Calculated properties

Task: estimate the r2SCAN meta-GGA result for NbCo2P (space group Pnma).
Answer: states at the Fermi level 0.53 per eV per atom

Task: estimate the r2SCAN meta-GGA result for MnIr4Al3 (space group I4/mmm).
Answer: bulk modulus 243 GPa

Task: estimate the r2SCAN+rVV10 result for monolayer PtS2 supported on Tl(10-10).
Answer: unrelaxed work of separation 0.565 J/m², spacing 2.639 Å, work function of the contact 3.665 eV and change of vacuum level on adding the sheet 1.293 eV

Q: What does r2SCAN+rVV10 give for MoHS (space group P21/m)?
A: The interband ε2 (0.5 eV) is 4.5, the interband ε2 (0.75 eV) is 10, the interband ε2 (1 eV) is 10, the interband ε2 (1.25 eV) is 7.2, the interband ε2 (1.5 eV) is 5.3 and the interband ε2 (2 eV) is 6.0.

Task: estimate the HSE06 hybrid DFT result for C12H12Br2MnN4O2 (space group C2/c).
Answer: calculated least direct gap 2.71 eV

Q: What does r2SCAN meta-GGA give for Al2Zn2ScLa (space group #164)?
A: The states at the Fermi level is 0.53 per eV per atom.

Task: estimate the r2SCAN+rVV10 result for Zn2HgMgTe4 (space group #121).
Answer: density 5.81 g/cm³, energy above competing phases 18 meV/atom and cohesive energy 2.54 eV/atom

Task: estimate the r2SCAN meta-GGA result for IrMoZr2 (space group #225).
Answer: unscreened plasma energy of free electrons 5.60 eV, lowest plasmon 13.29 eV, sunlight absorbed by an opaque piece 41 %, daylight through a 10 nm film 19 % and mean interband ε2 from 800 to 2500 nm 25

Q: What does r2SCAN meta-GGA give for SnTlRh3S2 (space group #166)?
A: The electron density of states mass is 3.7 m_e, the effective density of conduction states at 300 K is 1.8e+20 per cm³, the distance to the next conduction band is 0.44 eV, the hole mass is 0.27 m_e, the hole density of states mass is 0.41 m_e and the effective density of valence states at 300 K is 6.5e+18 per cm³.

Q: What does r2SCAN+rVV10 give for the neutral point defect V_N in CrBa5N5 (space group #12) (4i site at (0.35, 0, 0.31), N-rich conditions)?
A: The change of net moment is 3 μB.

Task: estimate the r2SCAN meta-GGA result for Al2Ga3NSb4 (space group #160).
Answer: lowest optical phonon at the zone centre (negative if imaginary) -99.77 cm⁻¹

Task: estimate the r2SCAN meta-GGA result for the neutral point defect V_Rh in Al4Pt3Rh (space group #146) (supercell size: 32 atoms).
Answer: density of states within about 0.4 eV of the Fermi level 0.358 states/eV per atom

Q: What does r2SCAN meta-GGA give for Pt9FeSc2 (space group #123)?
A: The mean Bader basin volume (Sc) is 9.1 Å³, the mean Bader basin volume (Fe) is 9.6 Å³ and the mean Bader basin volume (Pt) is 17.4 Å³.

Task: estimate the r2SCAN meta-GGA result for Os4Sr7O19 (space group #12) (temp. 600 K).
Answer: cubic forces at classical thermal displacements percent of harmonic 24, four phonon percent of heat carrying phonons scattering 18 and tunnelling percent of conductivity 48

Q: What does r2SCAN+rVV10 give for a tetragonal NbAs(001)/rhombohedral Sb2TeSe2(0001) stack?
A: The shortest distance across is 2.85 Å.

Q: What does r2SCAN meta-GGA give for OsInO4 (space group #14)?
A: The nearest neighbours (Os–O) is 1.93 Å and the nearest neighbours (In–O) is 2.10 Å.